DFT results

1. monoclinic Ir2Ba2Ge2B in #12: r2SCAN elastic constant (C46) -0.4 GPa